Calculated properties

AgAlS2 (P3m1) / GGA-PBEsol / unit-cell volume: 71.44 Å³ / number of formula units Z: 1
GaIn3As4 (R3m) / PET-OMat-S (machine-learned potential) / cell volume V (hexagonal axes): 677.3 Å³ / number of formula units Z: 3
srilankite ZrTi2O6 / r²SCAN / conventional cell volume: 379.4 Å³ / number of atoms in the cell: 36
Co4Ge (I4/m) / r²SCAN / cell volume: 113.9 Å³ / number of formula units Z: 2